First-principles data

Be3 Lu1 Ni2 in P6/mmm, No. 191 was studied in DFT (r2SCAN), where its wavelength at the reflectance minimum equals 440 nm and its reflectivity at the dip wavelength equals 47 %.

Al1 Se2 Te3 Y6 in C2/m, No. 12 was studied in r2SCAN+rVV10, where its wavelength at the reflectance minimum equals 400 nm and its reflectivity at the dip wavelength equals 23 %.

Within DFT (r2SCAN), Al2 Hf1 Pt4 Zr1 in P-6m2, No. 187 is found to have a wavelength at the reflectance minimum of 560 nm and a reflectivity at the dip wavelength of 35 %.

Within DFT (r2SCAN), La1 Nb1 Ru2 Ta1 in I-4m2, No. 119 is found to have a wavelength at the reflectance minimum of 490 nm and a reflectivity at the dip wavelength of 50 %.

Y6InAs2Te3 in C2/m was studied in r2SCAN+rVV10, where its wavelength at the reflectance minimum equals 580 nm and its reflectivity at the dip wavelength equals 28 %.

Within DFT (r2SCAN), MgTiPd in P4/nmm is found to have a wavelength at the reflectance minimum of 620 nm and a reflectivity at the dip wavelength of 60 %.

Within DFT (r2SCAN), Mg1 Rh5 Y4 in P4/mmm, No. 123 is found to have a wavelength at the reflectance minimum of 460 nm and a reflectivity at the dip wavelength of 33 %.

Mg1 Ni1 Sn2 in Cmmm, No. 65 was studied in DFT (r2SCAN), where its wavelength at the reflectance minimum equals 580 nm and its reflectivity at the dip wavelength equals 54 %.

Cr3Mn in P4/mmm was studied in DFT (r2SCAN), where its wavelength at the reflectance minimum equals 570 nm and its reflectivity at the dip wavelength equals 41 %.

Bi2 Co1 Hf6 in P-62m, No. 189 was studied in DFT (r2SCAN), where its wavelength at the reflectance minimum equals 390 nm and its reflectivity at the dip wavelength equals 43 %.

Co1 Rh2 Te6 in C2/m, No. 12 was studied in r2SCAN+rVV10, where its wavelength at the reflectance minimum equals 690 nm and its reflectivity at the dip wavelength equals 52 %.

Within DFT (r2SCAN), LiIr in P-6m2 is found to have a wavelength at the reflectance minimum of 660 nm and a reflectivity at the dip wavelength of 39 %.

Within DFT (r2SCAN), Ba3 In4 Pt4 in Immm, No. 71 is found to have a wavelength at the reflectance minimum of 500 nm and a reflectivity at the dip wavelength of 40 %.

Ba1 Ni1 P2 Rh1 in I-4m2, No. 119 was studied in DFT (r2SCAN), where its wavelength at the reflectance minimum equals 500 nm and its reflectivity at the dip wavelength equals 29 %.

B2 NiAl in Pm-3m, No. 221 was studied in DFT (r2SCAN), where its wavelength at the reflectance minimum equals 630 nm and its reflectivity at the dip wavelength equals 30 %.

In3 Sn1 Sr2 in Cm, No. 8 was studied in DFT (r2SCAN), where its wavelength at the reflectance minimum equals 690 nm and its reflectivity at the dip wavelength equals 51 %.

Al4 Au3 Ir1 La2 in P-4m2, No. 115 was studied in DFT (r2SCAN), where its wavelength at the reflectance minimum equals 580 nm and its reflectivity at the dip wavelength equals 48 %.

Ge1 Ni4 Ti1 in C2/m, No. 12 was studied in DFT (r2SCAN), where its wavelength at the reflectance minimum equals 580 nm and its reflectivity at the dip wavelength equals 50 %.

Zr2SbSe6 in C2/m was studied in r2SCAN+rVV10, where its wavelength at the reflectance minimum equals 570 nm and its reflectivity at the dip wavelength equals 29 %.

Within DFT (r2SCAN), Ca2 Ni3 P4 Zn1 in P-4m2, No. 115 is found to have a wavelength at the reflectance minimum of 500 nm and a reflectivity at the dip wavelength of 29 %.

Within DFT (r2SCAN), Mg1 Pt5 Si1 in P4/mmm, No. 123 is found to have a wavelength at the reflectance minimum of 620 nm and a reflectivity at the dip wavelength of 56 %.

Ba1 Cu1 Ga1 Ge2 in I-4m2, No. 119 was studied in DFT (r2SCAN), where its wavelength at the reflectance minimum equals 700 nm and its reflectivity at the dip wavelength equals 49 %.

Within DFT (r2SCAN), Mg3 Rh2 Zr1 in Amm2, No. 38 is found to have a wavelength at the reflectance minimum of 450 nm and a reflectivity at the dip wavelength of 50 %.

Within DFT (r2SCAN), Se4 Si1 Y5 in I4/m, No. 87 is found to have a wavelength at the reflectance minimum of 700 nm and a reflectivity at the dip wavelength of 12 %.

Within DFT (r2SCAN), Al2 Cu2 Hf1 Pd2 Zr1 in P-4m2, No. 115 is found to have a wavelength at the reflectance minimum of 400 nm and a reflectivity at the dip wavelength of 35 %.

SrPd2GeSb in P4/nmm was studied in DFT (r2SCAN), where its wavelength at the reflectance minimum equals 410 nm and its reflectivity at the dip wavelength equals 21 %.

Within DFT (r2SCAN), MnRhPtGa in Pmmm is found to have a wavelength at the reflectance minimum of 480 nm and a reflectivity at the dip wavelength of 45 %.

Sr2RhSi in Amm2 was studied in DFT (r2SCAN), where its wavelength at the reflectance minimum equals 540 nm and its reflectivity at the dip wavelength equals 49 %.

Ba3 Cu4 Si4 in C2/m, No. 12 was studied in DFT (r2SCAN), where its wavelength at the reflectance minimum equals 440 nm and its reflectivity at the dip wavelength equals 33 %.

Au1 In4 Ni1 Sr2 in Amm2, No. 38 was studied in DFT (r2SCAN), where its wavelength at the reflectance minimum equals 670 nm and its reflectivity at the dip wavelength equals 52 %.

B4 Ni4 Sc1 in P42/nmc, No. 137 was studied in DFT (r2SCAN), where its wavelength at the reflectance minimum equals 720 nm and its reflectivity at the dip wavelength equals 51 %.

Within DFT (r2SCAN), Ag3 Mg1 Zn1 in C2/c, No. 15 is found to have a wavelength at the reflectance minimum of 470 nm and a reflectivity at the dip wavelength of 63 %.